Simulation summary

ZnGeN2 (R-3m)
functional: LDA
cell volume (hexagonal axes, 12 atoms): 110.4 Å³
volume per atom: 9.204 Å³

I2O4SiSr3 (C2/c, #15)
functional: PBE
unit cell volume: 937.6 Å³
number of atoms in the cell: 40
volume per atom: 23.44 Å³

InAl4PSb4 (R3m)
functional: r2SCAN+SOC
unit cell volume (hexagonal axes): 858.4 Å³
number of formula units Z: 3
volume per atom: 28.61 Å³

lucabindiite (As4ClKO6)
functional: vdW-DF3-opt2
cell volume: 211.8 Å³
number of atoms in the cell: 12

EuOCl (europium oxychloride) (R-3m, #166)
functional: MACE-MPA-0 (machine-learned potential)
cell volume V (hexagonal axes): 391.2 Å³
number of formula units Z: 6
volume per atom: 21.74 Å³

CdI2-type germanium diiodide (P-3m1, #164)
functional: r2SCAN+rVV10
unit cell volume (Z = 1): 106.5 Å³

C12H12N2Te2 (P-1, #2)
functional: rVV10
volume of the conventional unit cell (28 atoms): 315.5 Å³

Ga3SbN2 (Cmc21)
functional: PBEsol
conventional cell volume (Z = 4): 371.9 Å³

ordered InP0.8As0.2 (R3m, #160)
functional: vdW-DF-cx
unit cell volume (hexagonal axes, 30 atoms): 803.5 Å³

Zr2PdIn (P4/mmm)
functional: PBEsol
volume of the conventional unit cell (Z = 1): 77.81 Å³

Hg3PbTe5Zn (R3m, #160)
functional: PBE0
unit cell volume (hexagonal axes, 30 atoms): 1085 Å³
volume per atom: 36.17 Å³

BCNi4Sc2Si2 (Amm2, #38)
functional: r2SCAN
volume of the unit cell: 231.0 Å³
number of formula units Z: 2